Computed values

1. LiPbSb (P4/nmm): r2SCAN average κ_L at 300 K 0.698 W m-1 K-1, lattice contribution to the thermal conductivity normal to the c axis at 300 K 0.720 W m-1 K-1, lattice thermal conductivity parallel to c (300 K) 0.655 W m-1 K-1, average κ_L at 300 K (isotopically pure) 0.705 W m-1 K-1
2. monolayer HfS2 on Cu(111): r2SCAN+rVV10 ideal work of separation (unrelaxed) 0.943 J m⁻², out-of-plane spacing between the 2D layer and the electrode 2.276 Å, contact work function 4.975 eV, VL shift on addition of the two-dimensional layer 0.027 eV
3. EuWF₆ (C2/m): r2SCAN+U density of states at the Fermi energy 0.78 per eV per atom
4. CaRuO4 (I41), neutral Ca vacancy, 24-atom cell, from the pure elements: HSE06 (remark: doubtful: it includes the strain energy of another functional's geometry) defect formation enthalpy ΔH_f 8.66 eV